First-principles data

[r2SCAN+rVV10] orthorhombic CaAg (010)/cubic HfRu (111) interface: interfacial work of separation = 2.57 J m⁻², shortest nearest-neighbor distance across the interface = 2.69 Å, contact potential difference Φ(film) − Φ(substrate) = -1.34 eV